Crystal & Space group & Functional & EFG tensor eigenvalue V$_{zz}$ for O [×10²¹ V/m²] & O quadrupolar asymmetry parameter η$_Q$ & Unsigned quadrupole coupling constant (QCC) of O [MHz] & Highest nuclear quadrupole resonance frequency of oxygen [MHz] \\
\hline
Mg2ZnMnO4 & I-42m & r2SCAN+U & 2.88 & 0.65 & 1.78 & 0.500 \\